Crystal & Symmetry & Case & expt. & Theory & Remark & Result \\
\hline
VZrSe4(100) slab & P21, no. 4 & thickness t = 11.1 Å & - & optB88-vdW & doubtful: the cells may differ in a second way, such as a distortion that only some of them made, so their differences needn't come from the stated change & N(E) within ~0.2 eV of EF 0.454 states/eV per atom; DOS spin polarization near EF 73.88 %; maximum spin magnetic moment on a single atom 1.082 μB \\
NbTi2CN2(110) slab & I4mm, no. 107 & thickness t = 8.6 Å & - & DFT (PBEsol) & - & N(E) within ~0.2 eV of EF 0.408 states/eV per atom \\
MnS (manganese sulfide) & P63mc, no. 186 & lattice parameters set to MgS values & unstrained MnS (wurtzite, P63mc): ordered moment = 5 μB (for Mn) & DFT-LDA & - & N(E) within ~0.2 eV of EF 0.490 states/eV per atom; Fermi-surface average of vF 1.620 10⁵ m/s; DOS spin polarization near EF -50.80 %; maximum spin magnetic moment on a single atom 4.179 μB \\
Al4GaY2Si & Amm2, no. 38 & - & - & OFR2 & - & N(E) within ~0.2 eV of EF 0.240 states/eV per atom \\
RhCa2N2(001) slab & I4/mmm, no. 139 & thickness t = 12.2 Å & - & optB88-vdW & - & N(E) within ~0.2 eV of EF 0.790 states/eV per atom \\
Pt2TiS2Se4 & P3m1, no. 156 & - & - & rVV10 & - & N(E) within ~0.2 eV of EF 0.313 states/eV per atom \\
Ni3Co4Fe & Pmm2, no. 25 & - & - & DFT (PBEsol) & - & N(E) within ~0.2 eV of EF 1.052 states/eV per atom; DOS spin polarization near EF -67.96 %; Voigt–Reuss–Hill shear modulus 107.8 GPa; VRH Young's modulus 280.1 GPa; maximum spin magnetic moment on a single atom 2.488 μB; Poisson's ratio (Voigt–Reuss–Hill average) 0.299 \\
PdMo & Pm-3m, no. 221 & - & - & HSE06 hybrid DFT & - & N(E) within ~0.2 eV of EF 0.857 states/eV per atom; Fermi-surface average of vF 5.265 10⁵ m/s \\
AlPt5(010) slab & Cmmm, no. 65 & thickness t = 17.5 Å & - & r²SCAN+SOC & - & N(E) within ~0.2 eV of EF 0.756 states/eV per atom \\
Ag3Sc2Mg2 & R-3m, no. 166 & - & - & DFT-LDA & - & N(E) within ~0.2 eV of EF 0.572 states/eV per atom \\
NiB (nickel monoboride) & P63/mmc, no. 194 & - & - & r2SCAN meta-GGA & - & N(E) within ~0.2 eV of EF 0.529 states/eV per atom; Fermi-surface average of vF 4.185 10⁵ m/s \\
Os4Sr2GeP3 & Amm2, no. 38 & - & - & N12 & - & N(E) within ~0.2 eV of EF 0.402 states/eV per atom \\